At the r²SCAN level, Cu₇Be (Fm3̄m, #225) (remark: the crystal is unstable) shows a negative of the reaction energy (−ΔEr) with solid S of 2.50 eV per S atom.